Simulation summary

We ran r2SCAN meta-GGA on Mg6Ga8Al in No. 148 and found that its hyperbolic bandwidth is 0.00 eV and its absorptive part ε_2 of the interband dielectric function averaged from 800 to 2500 nm is 84.
We ran r2SCAN meta-GGA on Ta6MoPt in I4/mmm and found that its hyperbolic bandwidth is 0.00 eV and its absorptive part ε_2 of the interband dielectric function averaged from 800 to 2500 nm is 49.
When Ba3CeZrS6 in No. 167 is calculated with r2SCAN+rVV10 shifted to the HSE06 gap, the RI (long-wavelength limit) is 3.22, the optical dielectric constant is 10.4, the refractive index n (λ = 589 nm) is 2.07, the long-wavelength Δn is 1.608, the birefringence Δn at 589 nm is 0.777 and the threshold energy for direct absorption of 1 per micrometer is 0.83 eV.
We ran r2SCAN+U shifted to the HSE06 gap on Mg3Mn2Si4O14 in No. 15 and found that its threshold energy for direct absorption of 1 per micrometer is 4.09 eV, its calculated offset of the absorption onset above the band gap is 0.15 eV, its threshold energy for direct absorption of 10 per micrometer is 5.13 eV, its α_dir(589 nm) is 0.00 per μm and its ideal PCE at 0.5 μm absorber thickness (direct transitions only) is 0.0 %.
When Zr4NiPd3P4 in Fmm2 is calculated with PBEsol+DMFT, the largest lasting magnetic moment of any d shell in the paramagnetic regime is 0.055 μ_B, the instantaneous d-shell moment (maximum over sites) is 1.026 μ_B and the ratio of the quasiparticle effective mass to the band mass is 1.057.
When a KBr(100) [Fm-3m]/MgTe2(100) [Pa-3] stack is calculated with r2SCAN+rVV10 with HSE06 band edges, the E_v(KBr) - E_v(MgTe2) is -1.40 eV and the E_c(KBr) - E_c(MgTe2) is 2.37 eV.
We ran r2SCAN meta-GGA on lanthanum iron oxide perovskite in No. 62 and found that its Néel point is 663 K, its mean-field transition temperature T_MF is 903 K, its Weiss temperature is -831 K, its magnon band width is 103 meV and its fastest spin-wave speed is 36 km s⁻¹. When LaFeO3 (Pnma) is measured, the Néel temperature is 750 K (perovskite, G-type) and the Curie-Weiss temperature is -2000 K (very approximate, Curie-Weiss law poorly obeyed).
We ran r2SCAN meta-GGA on the (100) facet of Nb4CuSi in No. 124 (terminated by a half-occupied layer of Cu, with Nb beneath) and found that its direction-averaged surface stress (tensile positive) is 3.7 N/m.
We ran r2SCAN meta-GGA on chenite (Pb4Cu(SO4)2(OH)6) and found that its elastic tensor component C45 is 0.8 GPa, its elastic tensor component C46 is -3.1 GPa and its elastic tensor component C56 is -5.3 GPa.
We ran DFT (PBEsol) on Cd3Ag in No. 65 and found that its lowest optical-branch frequency at the BZ center (negative for an imaginary mode) is 56.52 cm⁻¹.
We ran r2SCAN+rVV10 on Co2Ta4Se13 in C2/m and found that its calculated band gap E_g is 0.0 eV.
When Mn6GePo4 in No. 129 is calculated with r2SCAN+rVV10, the E_form is -0.3 eV atom⁻¹.
When the point defect Na(Y) in cubic yttrium(III) oxide (site 8a at 0 0 0) is calculated with HSE06 hybrid DFT, the emission linewidth at 300 K for electron capture by the -1 charge state is 0.69 eV.
When Sc3SnB in No. 221 is calculated with r2SCAN meta-GGA, the electric field gradient V_zz at Sc is -11.6 ×10²¹ V/m², the EFG asymmetry (Sc) is 0.00, the Sc NQCC (absolute value) is 61.8 MHz, the maximum scandium nuclear quadrupole resonance (NQR) frequency is 13.3 MHz, the electric field gradient V_zz at Sn is 0.00 ×10²¹ V/m² and the electric field gradient V_zz at B is 0.00 ×10²¹ V/m².
We ran r2SCAN+rVV10 shifted to the HSE06 gap on CsLi2HoI6 in No. 148 (remark: 4f levels left out) and found that its threshold energy for direct absorption of 1 per micrometer is 4.59 eV, its calculated offset of the absorption onset above the band gap is 0.23 eV, its threshold energy for direct absorption of 10 per micrometer is 4.70 eV, its α_dir(589 nm) is 0.00 per μm and its ideal PCE at 0.5 μm absorber thickness (direct transitions only) is 0.0 %.
When Rh6Be5As in No. 65 is calculated with r2SCAN meta-GGA, the E_form is -0.6 eV atom⁻¹.
We ran r2SCAN+rVV10 on ordered Mo0.75W0.25Se3 in No. 8 and found that its average first-shell bond length around the Se site is 2.397 angstrom.
We ran r2SCAN meta-GGA on Mg7PdIn2 in No. 15 and found that its electric field gradient V_zz at Pd is 2.25 ×10²¹ V/m², its EFG asymmetry (Pd) is 0.59, its Pd NQCC (absolute value) is 35.9 MHz, its maximum palladium nuclear quadrupole resonance (NQR) frequency is 10.2 MHz, its electric field gradient V_zz at In is -8.76 ×10²¹ V/m² and its EFG asymmetry (In) is 0.77.
We ran r2SCAN meta-GGA on Lu4Zr3O12 in No. 1 and found that its dimensionless Fröhlich hole–LO-phonon coupling strength is 8.1 and its electron polaron coupling constant α is 6.0.
When the point defect V(P) in Mg2ZnP2 in No. 156 (site 1a at 0 0 0.61) is calculated with r2SCAN with HSE06 band edges (remark: further charges may be stable), the (3+/2+) charge transition level above the VBM is 0.10 eV, the (3+/2+) charge transition level below the CBM is 1.55 eV, the (2+/+) charge transition level above the VBM is 0.27 eV, the (2+/+) charge transition level below the CBM is 1.38 eV, the (+/0) charge transition level above the VBM is 1.22 eV and the (+/0) charge transition level below the CBM is 0.43 eV.
We ran r2SCAN meta-GGA on ordered Sn0.4Si0.1Ge0.5 in No. 8 and found that its cell parameter a is 21.96 angstrom, its b lattice parameter is 4.247 angstrom, its cell parameter along the c axis is 6.029 angstrom, its mass density is 5.312 g cm⁻³, its average nearest-neighbour interatomic distance is 2.527 angstrom and its conventional-cell β is 105.7 °.
We ran r2SCAN+U+rVV10 shifted to the HSE06 gap on Na3Li3MnI8 in No. 166 and found that its threshold energy for direct absorption of 1 per micrometer is 4.56 eV, its calculated offset of the absorption onset above the band gap is 0.31 eV, its threshold energy for direct absorption of 10 per micrometer is 5.20 eV, its α_dir(589 nm) is 0.00 per μm and its ideal PCE at 0.5 μm absorber thickness (direct transitions only) is 0.0 %.
When BiAs5Se6Te3 in P3m1 is calculated with MACE-MPA-0+D3(BJ) (machine-learned potential), the cell volume per atom is 25 Å3/atom.
When the (101) surface of AgCu2SbSe4 in I-42m (ending in Ag over Se and, on the other side, ending in Se over Cu) is calculated with r2SCAN meta-GGA, the surface energy γ̄ (mean of top and bottom surfaces) is 0.36 J/m² and the average isotropic surface stress (positive = tensile) is -0.2 N/m.